Compound, Symmetry, Theory, Result
Sn₂IrNi, No. 51, r²SCAN, resistivity times mean free path along worst axis 13.1 ×10⁻¹⁶ Ω m²
Zn₅AgZr₆, No. 71, r²SCAN, resistivity times mean free path along worst axis 27.5 ×10⁻¹⁶ Ω m²
Cr2Mn21C6, P1, r²SCAN, resistivity times mean free path along worst axis 89.6 ×10⁻¹⁶ Ω m²; spin polarisation of current -27 %
AlFeCo₂, No. 123, r²SCAN, resistivity times mean free path along worst axis 14.0 ×10⁻¹⁶ Ω m²; spin polarisation of current 80 %